Ag2GeTe2Se (space group Cmc2_1) by r²SCAN+rVV10 -> lattice vibrational free energy at 50 K 19 meV atom⁻¹, lattice vibrational free energy at 100 K 10 meV atom⁻¹, lattice vibrational free energy at 200 K -22 meV atom⁻¹, lattice vibrational free energy at 298 K -64 meV atom⁻¹, lattice vibrational free energy at 600 K -240 meV atom⁻¹, lattice vibrational free energy at 1000 K -533 meV atom⁻¹
MgZn4S5 (space group P3m1), Mg vacancy, site 1a at 0 0 0 by r²SCAN with HSE06 band edges -> full width at half maximum of the emission band at room temperature for electron capture at charge -1 0.36 eV
C16H4Cl4N4 (space group P-1), +1% biaxial strain in the (001) plane by PBE0 -> computed minimum vertical band gap 3.039 eV
CaMgFeTe3 (space group Pm) by r²SCAN -> average volume per atom 29.0 Å³ per atom